Simulation summary

Within r2SCAN+rVV10, LiHgBS<sub>3</sub> (P-6c2) is found to have a volume of the unit cell of 233.4 Å³ and a number of formula units Z of 2.
Au<sub>2</sub>HfAl (Fm-3m) was studied in r²SCAN, where its unit-cell volume equals 282.7 Å³ and its number of atoms in the cell equals 16.
Within rMS-RPBEl, MnRh<sub>4</sub> (I4/m) (remark: not the ground state) is found to have a cell volume of 137.0 Å³ and a number of formula units Z of 2.
Within PBE+D3(BJ), Hg<sub>2</sub>Zr<sub>2</sub>P<sub>3</sub>Cl<sub>3</sub> (C2/m) is found to have a cell volume V (Z = 2) of 451.7 Å³ and a volume per atom of 22.59 Å³.
Within r²SCAN, YFeCoGe<sub>2</sub> (I-4m2) is found to have a volume of the unit cell of 164.2 Å³ and a number of atoms in the cell of 10.
Pd<sub>3</sub>Pt<sub>4</sub>Zn<sub>2</sub> (C2/m) was studied in r²SCAN, where its conventional cell volume (18 atoms) equals 265.7 Å³ and its volume per atom equals 14.76 Å³.
BaPbSO<sub>6</sub> (P312) was studied in r2SCAN+rVV10, where its volume of the unit cell (9 atoms) equals 130.3 Å³.
GeHf2C2Sn (I-4m2) was studied in GGA-PBEsol, where its volume of the unit cell equals 223.1 Å³ and its number of formula units Z equals 2.